Crystal, Space group, Theory, Conventional cell volume [Å³], Number of atoms in the cell
Au₅Sc, P-62m, rev-vdW-DF2, 107.0, 6